[r2SCAN+rVV10] Ba2AgZrS5 [Cmc21]: energy above the hull (EAH) = 87 meV atom⁻¹, atomisation energy per atom = 4.92 eV per atom, DOS(EF) = 0.31 per eV per atom, band-structure Sommerfeld coefficient γ_band = 6.57 mJ/(mol K²), density = 4.68 g/cm^3
[r2SCAN] ScPdPtCu [F-43m]: energy above the hull (EAH) = 85 meV atom⁻¹, atomisation energy per atom = 5.19 eV per atom, DOS(EF) = 0.46 per eV per atom, band-structure Sommerfeld coefficient γ_band = 4.32 mJ/(mol K²), density = 11.11 g/cm^3, formation energy with SOC = -0.744 eV per atom